DFT results

1. tetragonal BaEuS$_6$ in P$\bar{4}$, no. 81: r²SCAN (remark: the magnetic order is undecided) magnetic moment 7.00 μB per formula unit
2. triclinic SbPO$_2$F$_4$ in P$\bar{1}$, no. 2: r2SCAN+D4 magnetic moment 0.00 μB per formula unit
3. Ta2MnSi6 in Immm: r²SCAN magnetic moment 0.00 μB per formula unit
4. tetragonal NiRh$_2$Ir in I4/mmm, no. 139: r²SCAN magnetic moment 0.00 μB per formula unit
5. monoclinic V$_4$P$_3$ in C2/m, no. 12: r²SCAN magnetic moment 0.00 μB per formula unit
6. monoclinic K$_2$ZrGe$_2$O$_7$ in C2/c, no. 15: LDA magnetic moment 0.00 μB per formula unit
7. orthorhombic GdSc$_3$O$_6$ in Ibca, no. 73: r²SCAN (remark: the magnetic order is undecided) magnetic moment 7.0 μB per formula unit
8. orthorhombic CuNiO$_2$ in Cmmm, no. 65: r2SCAN+U magnetic moment 0.00 μB per formula unit